La2GaTe (space group Cmcm) by GGA-PBEsol → cell volume per atom 30.1 Å^3/atom
C6H12Cl4N2O2Sn (space group P-1) by r2SCAN+rVV10 shifted to the HSE06 gap → absorption threshold for vertical transitions at α = 1 μm⁻¹ 5.30 eV, calculated offset of the absorption onset above the band gap 0.15 eV, absorption threshold for vertical transitions at α = 10 μm⁻¹ 5.35 eV, direct contribution to the absorption coefficient at 589 nm 0.00 per μm, ideal solar cell efficiency η (thickness L = 0.5 μm, direct absorption) 0.0 %
LaIr2Sb2 (space group P4/nmm) by r²SCAN → Curie point temperature 148 K, magnetic transition temperature from mean-field theory (MFT) 256 K, Curie–Weiss temperature 256 K, magnon bandwidth 554 meV
Zn3Mg3Se5Te (space group P3m1) by r²SCAN → lowest q = 0 optical phonon frequency ν_opt (minus sign if imaginary) 27.19 cm⁻¹
Pd4Al3Ge (space group R3), (10-11) surface by r²SCAN → γ_surf 1.29 J/m2
YNbRh2Sb2 (space group Pmn2_1) by r²SCAN → distance between the nearest niobium and rhodium atoms 2.48 Å, distance between the nearest rhodium and antimony atoms 2.62 Å, distance between the nearest yttrium and rhodium atoms 2.81 Å
Ti6Y2N (space group P-3m1), at the lattice parameters of Ti6In2N by r²SCAN → avg. NN distance rNN 2.240 Å, mean Y-site bond distance (CN = 12) 2.980 Å
BaCu4Al4 (space group I4/mmm), (1 0 1) surface plane by r²SCAN → γ_surf 0.99 J/m2